DFT results

Task: estimate the r²SCAN+U result for MnAsO2 in P-1.
Answer: energy above hull 245 meV/atom, states at Fermi level 0.28 per eV per atom, unenhanced Sommerfeld coefficient 2.68 mJ/(mol K²) and density 5.38 g/cm³

Task: estimate the r²SCAN+rVV10 result for Hg2GeSiAs4 in I-4.
Answer: energy above hull 47 meV/atom, cohesive energy 2.84 eV/atom, states at Fermi level 0.001 per eV per atom, unenhanced Sommerfeld coefficient 0.024 mJ/(mol K²), density 6.82 g/cm³ and formation energy with spin-orbit coupling -0.031 eV/atom

Q: What does r²SCAN+U give for Mn8O13F3 in P1?
A: The energy above hull is 60 meV/atom, the states at Fermi level is 0.05 per eV per atom, the unenhanced Sommerfeld coefficient is 2.9 mJ/(mol K²) and the density is 4.98 g/cm³.

Q: What does r2SCAN give for VPd2Au in Pmmm?
A: The energy above hull is 0.0 meV/atom, the cohesive energy is 4.33 eV/atom, the states at Fermi level is 0.54 per eV per atom, the unenhanced Sommerfeld coefficient is 5.08 mJ/(mol K²), the density is 12.49 g/cm³ and the formation energy with spin-orbit coupling is -0.258 eV/atom.

Task: estimate the r²SCAN+U result for Ba2Cu2FeO6 in R-3m.
Answer: energy above hull 145 meV/atom, states at Fermi level 0.35 per eV per atom, unenhanced Sommerfeld coefficient 9.1 mJ/(mol K²) and density 5.93 g/cm³

Q: What does r²SCAN+rVV10 give for As8Se9 in R-3m?
A: The energy above hull is 36 meV/atom, the cohesive energy is 2.96 eV/atom, the states at Fermi level is 0.009 per eV per atom, the unenhanced Sommerfeld coefficient is 0.3 mJ/(mol K²) and the density is 5.56 g/cm³.

Q: What does r²SCAN+rVV10 give for Rb4Zn7As7 in Cmcm?
A: The energy above hull is 12 meV/atom, the cohesive energy is 2.48 eV/atom, the states at Fermi level is 0.10 per eV per atom, the unenhanced Sommerfeld coefficient is 4.1 mJ/(mol K²) and the density is 4.93 g/cm³.

Task: estimate the r2SCAN result for YMgZn11 in C2/m.
Answer: energy above hull 60 meV/atom, cohesive energy 1.88 eV/atom, states at Fermi level 0.19 per eV per atom, unenhanced Sommerfeld coefficient 5.7 mJ/(mol K²) and density 6.79 g/cm³

Q: What does r2SCAN give for HfCo4Ga3 in P4/mmm?
A: The energy above hull is 17 meV/atom, the cohesive energy is 4.53 eV/atom, the states at Fermi level is 0.27 per eV per atom, the unenhanced Sommerfeld coefficient is 5.20 mJ/(mol K²), the density is 10.2 g/cm³ and the formation energy with spin-orbit coupling is -0.308 eV/atom.

Task: estimate the r2SCAN result for IrPd2Sb6 in P-31m.
Answer: energy above hull 107 meV/atom, cohesive energy 3.68 eV/atom, states at Fermi level 0.40 per eV per atom, unenhanced Sommerfeld coefficient 8.46 mJ/(mol K²), density 8.91 g/cm³ and formation energy with spin-orbit coupling -0.278 eV/atom

Task: estimate the r2SCAN result for Au4Ga4Sn3 in Immm.
Answer: energy above hull 101 meV/atom, cohesive energy 3.24 eV/atom, states at Fermi level 0.39 per eV per atom, unenhanced Sommerfeld coefficient 10.1 mJ/(mol K²), density 10.6 g/cm³ and formation energy with spin-orbit coupling -0.088 eV/atom

Q: What does r2SCAN give for Na3Pd5F12 in C2/m?
A: The energy above hull is 56 meV/atom, the cohesive energy is 3.52 eV/atom, the states at Fermi level is 0.09 per eV per atom, the unenhanced Sommerfeld coefficient is 4.2 mJ/(mol K²) and the density is 4.84 g/cm³.

Task: estimate the r2SCAN result for Fe2AlB2 in P4/mbm.
Answer: energy above hull 23 meV/atom, cohesive energy 5.36 eV/atom, states at Fermi level 0.10 per eV per atom, unenhanced Sommerfeld coefficient 1.20 mJ/(mol K²) and density 6.05 g/cm³

Task: estimate the r2SCAN result for Fe6Rh5Ir in Immm.
Answer: energy above hull 7 meV/atom, cohesive energy 5.42 eV/atom, states at Fermi level 0.84 per eV per atom, unenhanced Sommerfeld coefficient 23.9 mJ/(mol K²), density 10.73 g/cm³ and formation energy with spin-orbit coupling -0.219 eV/atom

Task: estimate the r2SCAN result for Zr3PdAl3Si2 in P-62m.
Answer: energy above hull 76 meV/atom, cohesive energy 5.36 eV/atom, states at Fermi level 0.58 per eV per atom, unenhanced Sommerfeld coefficient 12.24 mJ/(mol K²) and density 5.63 g/cm³

Q: What does r2SCAN give for Mn5Fe in C2/m?
A: The energy above hull is 24 meV/atom, the cohesive energy is 3.44 eV/atom, the states at Fermi level is 0.65 per eV per atom, the unenhanced Sommerfeld coefficient is 9.18 mJ/(mol K²) and the density is 6.82 g/cm³.